Simulation summary

Compound	Space group	Method	Result
InScN2	Pmmn	DFT (PBE)	cell volume 99.06 Å³; number of formula units Z 2
spinel Zr₃N₄	-	DFT (PBEsol)	conventional cell volume 750.5 Å³; number of atoms in the cell 56
MoNbS₃Se	P3m1	DFT-LDA	volume of the unit cell 108.2 Å³; number of atoms in the cell 6; volume per atom 18.03 Å³
P₂Se	P2₁/m	r²SCAN+rVV10	cell volume 127.5 Å³; number of formula units Z 2